Calculations on MgFeO3 (Pnma, orthorhombic) with r2SCAN+U yield a calculated band gap in the semiconducting spin channel of 1.86 eV.

Calculations on Y2CrZnAs2O2 (P-4m2, tetragonal) with r²SCAN yield a calculated band gap in the semiconducting spin channel of 1.60 eV.

With r2SCAN+U+rVV10, we obtain for CsAg4Mn3Cl12 (R32, rhombohedral) a calculated band gap in the semiconducting spin channel of 3.72 eV.

Calculations on TiCoRhGe (F-43m) with r²SCAN yield a calculated band gap in the semiconducting spin channel of 0.91 eV.

Calculations on LiMnUS4 (Imma, orthorhombic) with r²SCAN yield a calculated band gap in the semiconducting spin channel of 2.21 eV.